First-principles data

Task: estimate the DFT-r2SCAN result for ZnGa2SeS3 [P1] (temperature: 600 K).
Answer: lattice thermal conductivity 5.6 W/(m K), isotopically pure lattice thermal conductivity 5.6 W/(m K), lattice thermal conductivity in 100 nm grains 3.2 W/(m K), lattice thermal diffusivity 3.0 mm²/s, isochoric heat capacity 1.85 MJ/(m³ K) and heat capacity weighted anharmonic linewidth percent of frequency 2.4

Q: What does DFT-r2SCAN give for Sc3Ni2Ir [P-3m1]?
A: The electrons per atom (filled shells, Sc 3d) is 1.9, the band centre from the Fermi level (filled shells, Sc 3d) is -2.48 eV, the electrons per atom (filled shells, Ni 3d) is 8.9, the band centre from the Fermi level (filled shells, Ni 3d) is -2.04 eV, the electrons per atom (filled shells, Ir 5d) is 8.1 and the band centre from the Fermi level (filled shells, Ir 5d) is -3.14 eV.

Task: estimate the r2SCAN+U result for InVO(PO4) [P-1] (temperature: 600 K).
Answer: frequency below which heat is carried (50%) 59 cm-1 and frequency below which heat is carried (90%) 273 cm-1

Task: estimate the r2SCAN+D3(BJ)-ATM result for KAl2F7 [Cmmm] (remark: doubtful: it includes the strain energy of another functional's geometry).
Answer: formation energy -3.61 eV/atom

Task: estimate the rVV10 result for Sr2Fe2OSe2F2 [I4/mmm] (under 4 GPa).
Answer: density of states within about 0.2 eV of the Fermi level 0.495 states/eV per atom, spin polarisation near the Fermi level -1.83 % and largest spin moment on one atom 3.108 μB

Q: What does r2SCAN+rVV10 with HSE06 band edges give for substitutional bromine on the selenium site in Nb2Se9 [P-1] (2i, frac. coords. 0.23 0.43 0.09, growth conditions minimizing the defect's E_form) (remark: further charges may be stable)?
A: The formation energy with Fermi level at valence band top (charge -1) is 1.28 eV.

Task: estimate the DFT (LDA) result for TaWMo2S8 [Cm] (-2.4% biaxial strain in the (100) plane).
Answer: density of states within about 0.4 eV of the Fermi level 0.290 states/eV per atom

Task: estimate the DFT-PBEsol result for K2PdF3Cl [Amm2].
Answer: static dielectric constant 5.6

Q: What does DFT-r2SCAN give for the (100) surface of Ti4CN3 [Pm-3m] (Ti2N2 termination above Ti2CN)?
A: The work function is 2.81 eV.

Task: estimate the DFT-r2SCAN result for ZnGaPS [R3m].
Answer: magnetic moment 0.00 μB/atom

Task: estimate the r2SCAN with HSE06 band edges result for Sm on Sr's site in β-Sr2SiO4 [P21/c] (site 4e at 0.03 0.0 0.3, in the growth that favours it most) (remark: further charges may be stable).
Answer: formation energy with Fermi level at valence band top (charge +1) -4.04 eV, formation energy with Fermi level at valence band top (charge -1) 8.03 eV, formation energy with Fermi level at valence band top (charge -2) 14.25 eV and formation energy with Fermi level at valence band top (charge -3) 20.88 eV

Q: What does DFT-r2SCAN give for Mg3Ni7As4 [C2/m]?
A: The states at the Fermi level per eV per atom of its element (Ni 3d) is 0.69, the states at the Fermi level per eV per atom of its element (As 4s) is 0.037 and the states at the Fermi level per eV per atom of its element (As 4p) is 0.47.